| formula | space group | method | remark | result |
|---|---|---|---|---|
| Ir3Ru | Cmmm | r2SCAN+SOC | - | cell volume 112.3 Å³; number of atoms in the cell 8 |
| MgHgSeTe | P3m1 | PET-MAD-S 1.6 (machine-learned potential) | - | volume of the conventional unit cell (4 atoms) 126.1 Å³ |
| Cs3SO4F | P-43m | PBEsol+D3 | - | unit cell volume (9 atoms) 199.6 Å³ |
| Mn4NbZr | F-43m | GGA-PBEsol | - | unit cell volume 319.4 Å³; number of formula units Z 4 |
| CHf4N | I4_1md | GGA-PBEsol | - | cell volume V (24 atoms) 372.5 Å³; volume per atom 15.52 Å³ |
| Ag3F12K4Rb | Im-3 | r²SCAN | - | cell volume (40 atoms) 753.2 Å³ |
| GaInN2 | R-3m | GGA-PBEsol | - | volume of the unit cell (hexagonal axes) 131.2 Å³; number of formula units Z 3 |
| Br2CsI | Pnma | r2SCAN+rVV10 | - | unit cell volume (16 atoms) 632.6 Å³ |
| In3Ru2Ta3 | P-62m | WC | - | volume of the unit cell 144.2 Å³; number of atoms in the cell 8 |
| CaRuSb2 | P4/nmm | r²SCAN | - | unit cell volume (Z = 2) 195.0 Å³ |
| Zn2H4C(CO3)2 | Cm | r²SCAN | - | cell volume V (30 atoms) 295.2 Å³; volume per atom 9.840 Å³ |
| PbSrF2I2 | R-3m | PBE+D3 | - | cell volume V (hexagonal axes, 18 atoms) 541.7 Å³ |
| Au11Cu2K3 | C2/m | r²SCAN | - | volume of the conventional unit cell 1980 Å³; number of atoms in the cell 96 |
| Au2GaSn8 | C2/m | r²SCAN | - | unit cell volume (Z = 2) 574.9 Å³ |
| AgAu5Ga2 | I4/mmm | HSE | doubtful: it relaxed to a cell whose proportions differ from the given one's by over 8% | cell volume (16 atoms) 275.4 Å³ |
| Ag8Ti | I4/mmm | r²SCAN | - | cell volume 312.3 Å³; number of atoms in the cell 18; volume per atom 17.35 Å³ |